Computed values

MnGaSi (space group I4/mmm), +1% biaxial strain in the (001) plane / PBEsol+DMFT / linear specific heat coefficient γ: 5.661 mJ/(mol K²)
LaTiN2 (space group P4/mmm) / PBEsol+DMFT / linear specific heat coefficient γ: 3.328 mJ/(mol K²)
MgTiFe4 (space group F-43m), uniaxial strain ∥ [111]: -0.5% / PBEsol+DMFT / linear specific heat coefficient γ: 64.56 mJ/(mol K²)
SrZrRh2 (space group P4/mmm) / PBEsol+DMFT / linear specific heat coefficient γ: 3.648 mJ/(mol K²)
Ca2HfNbN4 (space group P2/m) / PBEsol+DMFT / linear specific heat coefficient γ: 4.816 mJ/(mol K²)
BaRu2O6 (space group Pbam) / PBEsol+DMFT / linear specific heat coefficient γ: 19.404 mJ/(mol K²)
DyRu2BP (space group Cmcm) / PBEsol+DMFT / linear specific heat coefficient γ: 5.385 mJ/(mol K²)
TiW5Al2 (space group P-4m2) / PBEsol+DMFT / linear specific heat coefficient γ: 9.792 mJ/(mol K²)
TiN (space group P-6m2) / PBEsol+DMFT / linear specific heat coefficient γ: 8.710 mJ/(mol K²) [experiment: TiN (B1, Fm-3m): Sommerfeld coefficient = 3.3 mJ/(mol K²) (low-temperature specific heat)]
TaVGa (space group Imma) / PBEsol+DMFT / linear specific heat coefficient γ: 6.552 mJ/(mol K²)
Co2Al2Si (space group C2/m) / PBEsol+DMFT / linear specific heat coefficient γ: 8.960 mJ/(mol K²)
FeNiP (space group P-62m), strained +3.6% in shear between [11-20] and [0001] / PBEsol+DMFT / linear specific heat coefficient γ: 33.51 mJ/(mol K²)
Ni2AuCd (space group P4/mmm) / PBEsol+DMFT / linear specific heat coefficient γ: 14.568 mJ/(mol K²)
Zr2NiSbP (space group P63/mmc), on the lattice of Zr2NiAsP / PBEsol+DMFT / linear specific heat coefficient γ: 3.740 mJ/(mol K²)
Ba2RhPdSn4 (space group Amm2), at 3 GPa / PBEsol+DMFT / linear specific heat coefficient γ: 8.624 mJ/(mol K²)
Zr2TiPt4Si4 (space group Immm), +1.2% uniaxial strain along [010] / PBEsol+DMFT / linear specific heat coefficient γ: 6.61 mJ/(mol K²)